Calculated properties

At the vdW-DF-C09 level, TiRbSe2 [No. 15] (remark: other calculations of this phase find no net moment) shows a magnetic moment of 1.0 μB/formula unit. According to DFT (r2SCAN), CrNa2O4 [No. 63] has a magnetic moment per formula unit of 0.00 μB. At the DFT-PBE level, LuPO4 [No. 181] shows a magnetic moment of 0.00 μB/formula unit. According to DFT-PBEsol, FeBiO3 [No. 221] (remark: another spin order may be lower) has a magnetic moment per formula unit of 2.78 μB.